[r2SCAN with HSE06 band edges] LaV₃O₉ (No. 11), substitutional nitrogen on the oxygen site (N_{O}), 4f (0.39, 0.59, 0.56), growth limit minimizing the defect's ΔHf (remark: further charges may be stable): ΔHf (EF = E_VBM + Eg/2) = 4.11 eV
[r2SCAN+rVV10 with HSE06 band edges] Ge₄Se₃S (No. 2), substitutional tantalum on the germanium site (Ta_{Ge}), 2i, frac. coords. 0.24 0.62 0.62, growth conditions minimizing the defect's E_form: ΔHf (EF = E_VBM + Eg/2) = 3.15 eV
[r2SCAN+rVV10 with HSE06 band edges] tellurantimony (diantimony tritelluride), interstitial chromium atom (Crᵢ), growth conditions giving the lowest defect formation energy (remark: further charges may be stable): ΔHf (EF = E_VBM + Eg/2) = 1.42 eV
[r2SCAN with HSE06 band edges] RbTmO₂ (No. 166), substitutional nitrogen on the oxygen site (N_{O}), growth conditions giving the lowest defect formation energy: ΔHf (EF = E_VBM + Eg/2) = 2.32 eV
[r2SCAN with HSE06 band edges] BaSr₃F₈ (No. 221), substitutional lanthanum on the strontium site (La_{Sr}), growth conditions giving the lowest defect formation energy (remark: further charges may be stable): ΔHf (EF = E_VBM + Eg/2) = -2.76 eV
[r2SCAN with HSE06 band edges] strontium gallate (No. 14), substitutional fluorine on the oxygen site (F_{O}), site 4e, (x, y, z) = (0.23, 0.75, 0.29), μ limit with the lowest defect E_form: ΔHf (EF = E_VBM + Eg/2) = 0.13 eV
[r2SCAN+rVV10 with HSE06 band edges] CdZnSe₂ (No. 31), zinc-site vacancy (V_{Zn}), growth conditions giving the lowest defect formation energy (remark: further charges may be stable): ΔHf (EF = E_VBM + Eg/2) = 1.20 eV
[r2SCAN with HSE06 band edges] CdZnS₂ (No. 33), interstitial hydrogen atom (Hᵢ), growth conditions giving the lowest defect formation energy: ΔHf (EF = E_VBM + Eg/2) = 1.58 eV
[r2SCAN+rVV10 with HSE06 band edges] BaSc₂Te₄ (No. 62), substitutional nitrogen on the tellurium site (N_{Te}), growth environment most conducive to this defect, lattice site 4c (0.09, 0.25, 0.57): ΔHf (EF = E_VBM + Eg/2) = 1.63 eV
[r2SCAN+rVV10 with HSE06 band edges] MgHg₂S₃ (No. 44), magnesium on the mercury site (Mg_{Hg}), growth conditions giving the lowest defect formation energy: ΔHf (EF = E_VBM + Eg/2) = 0.01 eV
[r2SCAN with HSE06 band edges] BaSr2MgSi2O8 (P-3m1), K on Ba's site, in the growth that favours it most (remark: further charges may be stable): ΔHf (EF = E_VBM + Eg/2) = -0.89 eV
[r2SCAN with HSE06 band edges] zinc tetraphosphide (No. 92), substitutional sulfur on the phosphorus site (S_{P}), Wyckoff site 8b, x = 0.01, y = 0.9, z = 0.13, growth conditions minimizing the defect formation energy: ΔHf (EF = E_VBM + Eg/2) = 1.06 eV
[r2SCAN with HSE06 band edges] TlTaS₃ (No. 62), substitutional tungsten on the tantalum site (W_{Ta}), growth conditions giving the lowest defect formation energy: ΔHf (EF = E_VBM + Eg/2) = 0.91 eV
[r2SCAN with HSE06 band edges] Bi₃InO₆ (No. 148), substitutional nitrogen on the oxygen site (N_{O}), Wyckoff position 18f (0.06, 0.2, 0.39), at the chemical potential limit most favorable to the defect (remark: further charges may be stable): ΔHf (EF = E_VBM + Eg/2) = 2.55 eV
[r2SCAN+rVV10 with HSE06 band edges] cadmium(II) telluride (No. 181), cadmium on the tellurium site (Cd_{Te}), growth conditions giving the lowest defect formation energy (remark: further charges may be stable; From another starting structure this defect rearranged the whole cell, so a lower form exists, its energies are upper limits, and its levels may be wrong): ΔHf (EF = E_VBM + Eg/2) = 1.15 eV
[r2SCAN with HSE06 band edges] NdPS (Pnma), F on S's site, site 4c at 0.01 0.25 0.32, in the growth that favours it most: ΔHf (EF = E_VBM + Eg/2) = 0.53 eV
[r2SCAN with HSE06 band edges] Hf₂ON₂ (No. 1), nitrogen-site vacancy (V_{N}), 1a (0.98, 0.2, 0.92), allowed μi giving the lowest defect ΔHf (remark: further charges may be stable): ΔHf (EF = E_VBM + Eg/2) = 1.22 eV
[r2SCAN+rVV10 with HSE06 band edges] O1-nickel(IV) oxide (No. 164), interstitial hydrogen atom (Hᵢ), μi fixed by the host's decomposition phases (remark: further charges may be stable): ΔHf (EF = E_VBM + Eg/2) = -0.04 eV
[r2SCAN+rVV10 with HSE06 band edges] InAlSb₂ (No. 160), substitutional tin on the indium site (Sn_{In}), growth conditions giving the lowest defect formation energy (remark: further charges may be stable): ΔHf (EF = E_VBM + Eg/2) = 0.35 eV
[r2SCAN+rVV10 with HSE06 band edges] PtN₂S₂ (No. 12), substitutional carbon on the nitrogen site (C_{N}), μi fixed by the host's decomposition phases: ΔHf (EF = E_VBM + Eg/2) = 2.83 eV
[r2SCAN+rVV10 with HSE06 band edges] Ba3InSe4Br (I4/mcm), Ba on In's site, in the growth that favours it most: ΔHf (EF = E_VBM + Eg/2) = 2.78 eV
[r2SCAN with HSE06 band edges] RuSbS (No. 14), substitutional nitrogen on the sulfur site (N_{S}), growth conditions giving the lowest defect formation energy: ΔHf (EF = E_VBM + Eg/2) = 2.91 eV
[r2SCAN with HSE06 band edges] ZnBeGe₂N₄ (No. 82), beryllium-site vacancy (V_{Be}), μi fixed by the host's decomposition phases (remark: further charges may be stable): ΔHf (EF = E_VBM + Eg/2) = 4.62 eV
[r2SCAN with HSE06 band edges] Ga4TiO8 (C2/m), Ti on Ga's site, site 4i at 0.24 0 0.64, in the growth that favours it most (remark: further charges may be stable): ΔHf (EF = E_VBM + Eg/2) = -1.19 eV
[r2SCAN+rVV10 with HSE06 band edges] AgBi₃Te₅ (No. 12), bismuth-site vacancy (V_{Bi}), 4i, frac. coords. 0.03 0 0.29, growth conditions minimizing the defect's E_form (remark: further charges may be stable): ΔHf (EF = E_VBM + Eg/2) = 0.20 eV
[r2SCAN with HSE06 band edges] SbP5O14 (Pnma), interstitial O, in the growth that favours it most: ΔHf (EF = E_VBM + Eg/2) = 0.03 eV
[r2SCAN with HSE06 band edges] tin(II) oxide carbodiimide (No. 56), interstitial hydrogen atom (Hᵢ), growth conditions giving the lowest defect formation energy: ΔHf (EF = E_VBM + Eg/2) = 1.50 eV
[r2SCAN with HSE06 band edges] antifluorite diberyllium carbide, carbon-site vacancy (V_{C}), growth conditions giving the lowest defect formation energy (remark: further charges may be stable): ΔHf (EF = E_VBM + Eg/2) = 2.70 eV
[r2SCAN with HSE06 band edges] LaBiO₄ (No. 15), substitutional tin on the bismuth site (Sn_{Bi}), μi fixed by the host's decomposition phases (remark: further charges may be stable): ΔHf (EF = E_VBM + Eg/2) = 1.57 eV
[r2SCAN with HSE06 band edges] Fe2TiSi (Fm-3m), Fe vacancy, in the growth that favours it most (remark: further charges may be stable): ΔHf (EF = E_VBM + Eg/2) = 0.23 eV
[r2SCAN with HSE06 band edges] yttrium oxide fluoride (No. 62), yttrium self-interstitial (Yᵢ), growth conditions giving the lowest defect formation energy: ΔHf (EF = E_VBM + Eg/2) = 1.78 eV
[r2SCAN+rVV10 with HSE06 band edges] YSbS₃ (No. 11), substitutional fluorine on the sulfur site (F_{S}), site 2e, (x, y, z) = (0.81, 0.25, 0.97), μ limit with the lowest defect E_form: ΔHf (EF = E_VBM + Eg/2) = 0.84 eV